Formula	Symmetry	Case	expt.	Method	Remark	Result
SrCaOs₆Pt₂Sb₂₄	R-3	-	-	r²SCAN	-	volume 24.3 A^3/atom
MnFeHfN₃	Cmc2₁	-	-	r²SCAN	-	heat of formation -0.92 eV per atom
Ba₃CaFe₂O₉	P-3m1	-	-	r²SCAN	not the ground state	net magnetization 0.40 μ_B/atom
La₂RhZn₅	Cmcm	-	-	r²SCAN	-	density of electronic states at εF 0.61 per eV per atom
V6SiC3	P21/m	-	-	r²SCAN	-	elastic constant C44 142 GPa; elastic constant C55 109 GPa; elastic constant C66 131 GPa; elastic constant C15 5.8 GPa; elastic constant C25 12.2 GPa; elastic constant C35 -52.3 GPa
SrV2F12	P-4m2	-	-	r²SCAN	-	powder d_eff 0.35 pm/V; largest nonlinear optical coefficient d with fundamental and second harmonic polarised in the same direction 0.48 pm/V; Miller δ 0.154 pm/V
Na₃Pm₃HfS₈	R-3m	-	-	r2SCAN+rVV10	4f levels left out	ΔE_hull 29 meV/atom; density 4.27 g/cm³; DFT+SOC formation energy -2.029 eV per atom
LiCu₂Mn₆Te₉	Imm2	-	-	r²SCAN	-	net magnetization 1.50 μ_B/atom
Rh(001) on ThO2(111) (fluorite structure)	-	-	-	r2SCAN+rVV10	this method failed a lab check: a work of adhesion's change between two substrates	work of separation (WoS) 1.61 J m⁻²; Wad (capped at 2γ_metal) 1.61 J m⁻²; equilibrium wetting angle θeq 118 deg
Ti₃Ru₂Cu	P4/mmm	neutral Cu-on-Ti antisite defect (next to 8 Ru), 24-atom supercell, elemental reference states	-	r²SCAN	-	defect formation enthalpy ΔHf 2.01 eV
Pt₆AgZn	P4/mmm	-	-	r²SCAN	-	asymmetry parameter η of the Ag EFG tensor 0.00; zinc electric field gradient (Vzz) -0.76 ×10²¹ V/m²; asymmetry parameter η of the Zn EFG tensor 0.00; magnitude of CQ(Zn) 2.24 MHz; highest ν_NQR(Zn) 0.672 MHz
RbLiZrBr6	P-31c	-	-	HSE06	-	theoretical VBM–CBM gap 4.11 eV
silicon dioxide	Cc	Li interstitial	-	r2SCAN with HSE06 band edges	-	number of singly occupied orbitals in the +1 charge state 0.00; number of singly occupied orbitals in the 0 charge state 1
Sc₄Ga₂S	C2/m	-	-	r²SCAN	-	average interband dielectric loss factor ε″ over the 800–2500 nm band 29
Al2O3	P4/m	-	Al2O3 (α, R-3c): band gap = 8.8 eV (300 K)	HSE06	-	theoretical minimum direct band gap 6.67 eV
Ta₄Nb₅Rh	P4/mmm	-	-	r²SCAN	-	modulus of rigidity (G) 47.1 GPa; Young's modulus (Y) 131 GPa; lateral contraction ratio ν 0.39; density 12.2 g/cm³; bulk modulus 198 GPa; A^U 0.11
double perovskite Ca₂CrSbO₆ (010) surface	-	11.0 Å thick film	-	HSE12s	-	surface electron affinity 4.36 eV
Cu3Au(111) on Nb-ended NbB2(0001) (aluminium diboride structure)	-	-	-	r2SCAN+rVV10	-	work of separation (WoS) 4.06 J m⁻²; Wad (capped at 2γ_metal) 3.26 J m⁻²; equilibrium wetting angle θeq 0 deg; interfacial spacing d 2.20 Å
Ti₁₅CrCu₈O₄	R-3m	-	-	r²SCAN	-	heat of formation -0.94 eV per atom
La₁₅TcO₁₆Se₄S₈	Pmm2	-	-	r²SCAN	-	maximum atomic magnetic moment μ_max 2.18 Bohr magnetons; net magnetization 0.00 T; lowest energy among non-FM spin configurations, referenced to FM -1 meV per magnetic atom
Pt₂InSn	P-6m2	-	-	r²SCAN	-	density of electronic states at εF 0.34 per eV per atom
Fe₂IrSi	Immm	-	-	r²SCAN	-	magnitude of ms(Fe) with SOC 2.79 Bohr magnetons; magnitude of ms(Ir) with SOC 0.24 Bohr magnetons; total spin magnetic moment with spin-orbit coupling 5.52 μB per formula unit
rock-salt PbSe	Fm-3m	-	formation enthalpy = -103.2 kJ/mol (clausthalite, 298 K)	r²SCAN	-	heat of formation -0.68 eV per atom
TiZr₂Cu	P4mm	-	-	r²SCAN	-	DOS within ~0.2 eV of EF 0.721 states/eV per atom; average band velocity magnitude at EF 2.443 10⁵ m/s
beta-tin(II) selenide	Cmcm	p-type carriers	-	HSE06 + spin-orbit coupling	-	maximum S²σ/τ at 300 K 14 ×10¹⁰ W/(m K² s); maximum S²σ/τ at 600 K 42 ×10¹⁰ W/(m K² s); maximum S²σ/τ at 900 K 70 ×10¹⁰ W/(m K² s)
LiH2N	P-421m	-	-	rVV10	-	wavenumber of the lowest-lying optical phonon at the Brillouin zone centre (negative if imaginary) 193.8 cm⁻¹
amorphous Ge38Ga29Se33	-	-	-	r2SCAN+rVV10	a learned potential made the glass	isochoric specific heat capacity from harmonic phonons at 100 K 0.221 J g⁻¹ K⁻¹; isochoric specific heat capacity from harmonic phonons at 150 K 0.272 J g⁻¹ K⁻¹; isochoric specific heat capacity from harmonic phonons at 200 K 0.297 J g⁻¹ K⁻¹; isochoric specific heat capacity from harmonic phonons at 250 K 0.311 J g⁻¹ K⁻¹; isochoric specific heat capacity from harmonic phonons at 300 K 0.318 J g⁻¹ K⁻¹; isochoric specific heat capacity from harmonic phonons at 400 K 0.327 J g⁻¹ K⁻¹
KLaS2	R-3m	gap: HSE06, wavelength: 589, thickness: 500	-	r2SCAN with independent particles and HSE06's gap, where absorption reaches 1 per μm	by direct transitions alone, 0.30 eV above the indirect gap	optical absorption edge taken at α = 1 μm⁻¹ 3.82 eV
RbDySnCl₆	P312	-	-	r2SCAN+rVV10	-	heat of formation -2.11 eV per atom
ZnTl3AsSe4	P1	+0.5% biaxial strain in the (001) plane	-	GGA-PBEsol	-	volume 28.3 A^3/atom
LaRhZnSi₂	I-4m2	-	-	r²SCAN	-	heat of formation -0.80 eV per atom
Sc₃ZrRh	C2/m	-	-	r²SCAN	-	nearest-neighbour Sc–Rh distance 2.69 Å; closest Zr–Zr contact distance 3.08 Å